- Y2Zr2N3 in R-3m: r2SCAN energy above competing phases 53 meV/atom, cohesive energy 6.51 eV/atom, states at Fermi level 0.50 per eV per atom
- SrLi₂C₃ in No. 139: r2SCAN energy above competing phases -51 meV/atom
- TaTiN₃ in No. 12: r2SCAN energy above competing phases 39 meV/atom
- ZrBaNaSbO₆ in No. 129: r2SCAN energy above competing phases 6 meV/atom